Computed values

We ran DFT-HSE06 on a S_P center in Cu2P7 (C2/m) (Wyckoff 8j, x = 0.12, y = 0.34, z = 0.17) and found that its (1+/0) CTL above the VBM is 0.32 eV, its (1+/0) CTL below the CBM is 0.96 eV, its (0/1-) CTL above the VBM is 0.88 eV and its (0/1-) CTL below the CBM is 0.40 eV.
When a Ti_Al center in amorphous Hf12.5Al25O62.5 (site-to-site average) is calculated with DFT-r2SCAN (remark: the same calculation in HSE06 failed its lab check; a learned potential made the glass), the (1+/0) CTL above the VBM is 3.01 eV and the (0/1-) CTL above the VBM is 4.16 eV.
When a S_N center in magnesium cyanamide (R-3m) is calculated with r2SCAN with HSE06 band edges, the (1+/0) CTL above the VBM is 2.81 eV, the (1+/0) CTL below the CBM is 2.27 eV, the (0/1-) CTL above the VBM is 3.19 eV, the (0/1-) CTL below the CBM is 1.89 eV, the (1-/2-) CTL above the VBM is 4.17 eV and the (1-/2-) CTL below the CBM is 0.91 eV.
When a nearest-neighbor V_Zr–W_Hf pair in ordered Hf0.5Zr0.5O2 (Pc) (ordered alloy phase) is calculated with DFT-r2SCAN (remark: some electrons of W_Hf–v_Zr(-7) may be the host's own; W_Hf–v_Zr(-7) may not be converged; some electrons of W_Hf–v_Zr(-8) may be the host's own; W_Hf–v_Zr(-8) may not be converged; the host may rearrange around W_Hf–v_Zr(-8); a level of W_Hf–v_Zr may be missing), the (7-/8-) CTL above the VBM is 4.76 eV.
When a V_Cl center in Rb2SeI2Cl4 (I4/m) is calculated with r2SCAN+rVV10 with HSE06 band edges, the (1+/0) CTL above the VBM is 0.83 eV, the (1+/0) CTL below the CBM is 1.17 eV, the (0/1-) CTL above the VBM is 1.39 eV and the (0/1-) CTL below the CBM is 0.62 eV.
When a H_i center in LiBeP (P4/nmm) is calculated with r2SCAN with HSE06 band edges (remark: further charges may be stable), the (1+/1-) CTL above the VBM is 0.97 eV and the (1+/1-) CTL below the CBM is 0.80 eV.
When interstitial Ga in Ga4SiO8 (C2/m) is calculated with DFT-HSE06, the (3+/1+) CTL above the VBM is 2.81 eV and the (3+/1+) CTL below the CBM is 1.78 eV.
We ran DD-RSH-CAM on a V_S center in ordered GeSe0.75S0.25 (P-1) and found that its (2+/0) CTL above the VBM is 0.52 eV, its (2+/0) CTL below the CBM is 0.93 eV, its (0/1-) CTL above the VBM is 0.91 eV, its (0/1-) CTL below the CBM is 0.54 eV, its (1-/2-) CTL above the VBM is 0.98 eV and its (1-/2-) CTL below the CBM is 0.47 eV.
We ran r2SCAN with HSE06 band edges on a Zr_Sc center in scandium(III) selenide (C2/m) (on the 4g position, fractional coordinates 0, 0.33, 0) and found that its (1+/0) CTL above the VBM is 1.39 eV and its (1+/0) CTL below the CBM is 0.01 eV.
We ran DFT-HSE06 on a H_i center in Zn3BeSe4 (P-43m) and found that its (1+/1-) CTL above the VBM is 1.60 eV and its (1+/1-) CTL below the CBM is 1.38 eV.
We ran DFT-HSE06 on a Zr_La center in LaCuHf2N4 (Cmcm) (remark: further charges may be stable) and found that its (1+/0) CTL above the VBM is 1.01 eV and its (1+/0) CTL below the CBM is 0.00 eV.
We ran DFT-HSE06 on a S_i center in strontium thiocyanate (C2/c) and found that its (1-/2-) CTL above the VBM is 3.52 eV and its (1-/2-) CTL below the CBM is 1.49 eV.